DFT results

As3 Cr2 Mn1 (P$\bar{3}$m1) | SevenNet-0 (machine-learned potential) | unit cell volume: 193.1 Å³ | number of atoms in the cell: 12
B3 H4 N3 Si1 (C2) | r2SCAN+rVV10 | unit cell volume (Z = 4): 479.2 Å³
Ge3Sb2As4Te (R3m) | vdW-DF3-opt2 | unit cell volume (hexagonal axes): 824.1 Å³ | number of atoms in the cell: 30
InCuO (R-3m) | N12 | unit cell volume (hexagonal axes, 36 atoms): 599.9 Å³
As1 B4 P1 Sb2 (Amm2) | PET-MAD-S 1.6+D3(BJ) (machine-learned potential) | unit cell volume: 239.8 Å³ | number of formula units Z: 2
Ag1 O1 Y1 (P4/nmm) | DFT (PBEsol) | unit cell volume: 107.1 Å³ | number of formula units Z: 2
Na1 Te1 (Im$\bar{3}$m) | DFT (PBE) | unit cell volume: 1369 Å³ | number of atoms in the cell: 24 | volume per atom: 57.03 Å³
LaRhNiP2 (I-4m2) | r2SCAN meta-GGA | unit cell volume (Z = 2): 161.9 Å³
Ca1 Cr2 Ge2 O8 (P$\bar{3}$c1) | PBE+U | unit cell volume (26 atoms): 393.4 Å³
AgVO$_3$ (silver vanadium trioxide) (R32) | DFT (PBE) | unit cell volume (hexagonal axes): 1340 Å³ | number of formula units Z: 9
Cs2 Fe1 Ge1 Te4 (I$\bar{4}$2m) | DFT-LDA | unit cell volume: 552.7 Å³ | number of atoms in the cell: 16
C3 Ge2 Si4 Sn1 (Cm) | DFT (PBEsol) | unit cell volume (20 atoms): 298.3 Å³
Al (P4132) | r2SCAN+D4 | unit cell volume (20 atoms): 324.4 Å³
CdI2-type zirconium(IV) selenide | vdW-DF-cx | unit cell volume (Z = 1): 73.74 Å³
Ge1 La4 O4 Pb3 (I4mm) | GAM | unit cell volume: 600.8 Å³ | number of formula units Z: 2
NaAlSi6O(CN2)4N6 (P21) | r2SCAN meta-GGA | unit cell volume: 722.0 Å³ | number of formula units Z: 2
Au1 Nb3 Ti3 (P$\bar{1}$) | r2SCAN meta-GGA | unit cell volume: 241.6 Å³ | number of atoms in the cell: 14
C54 TiSi2 (Fddd) | r2SCAN meta-GGA | unit cell volume: 335.2 Å³ | number of atoms in the cell: 24 | volume per atom: 13.97 Å³
L12 Cu3Al (Pm-3m) | r2SCAN meta-GGA | unit cell volume: 48.58 Å³ | number of formula units Z: 1
Cl3 F3 H2 S3 (P1) | r2SCAN+D4 | unit cell volume (Z = 1): 209.1 Å³ | volume per atom: 19.01 Å³
BeZnSe2 (Pmn21) | HSE06 hybrid DFT | unit cell volume: 159.3 Å³ | number of atoms in the cell: 8
Bi$_2$Se$_3$ (bismuth triselenide) (P$\bar{3}$m1) | r2SCAN+rVV10 | unit cell volume (5 atoms): 147.8 Å³ | volume per atom: 29.57 Å³
4H-Au (P63/mmc) | r2SCAN meta-GGA | unit cell volume: 70.25 Å³ | number of atoms in the cell: 4
Al2 Ba1 Hf1 O6 (P4/mmm) | DFT (PBE) | unit cell volume (10 atoms): 106.5 Å³ | volume per atom: 10.65 Å³
(CH$_3$NH$_3$)$_2$CdBr$_4$ (Cmce) | HSE06+D3 | unit cell volume: 1193 Å³ | number of atoms in the cell: 84
alpha-NiS (P63/mmc) | SevenNet-0 (machine-learned potential) | unit cell volume (Z = 2): 53.09 Å³
B2 Be3 Mo2 (C2/m) | r2SCAN meta-GGA | unit cell volume: 130.8 Å³ | number of atoms in the cell: 14
Hf2TeSe (Pc) | DFT (PBEsol) | unit cell volume: 166.8 Å³ | number of formula units Z: 2 | volume per atom: 20.86 Å³
F3 Ga1 Rb1 (P$\bar{1}$) | MS0 | unit cell volume (Z = 2): 191.8 Å³
As3 Ga7 O18 (P$\bar{1}$) | r2SCAN+rVV10 | unit cell volume (Z = 1): 268.2 Å³ | volume per atom: 9.580 Å³
MgCu2-type lanthanum dialuminide | PW91 | unit cell volume (Z = 8): 545.0 Å³
Nd6 Np1 O12 (R$\bar{3}$) | r2SCAN meta-GGA | unit cell volume (hexagonal axes, 57 atoms): 897.2 Å³ | volume per atom: 15.74 Å³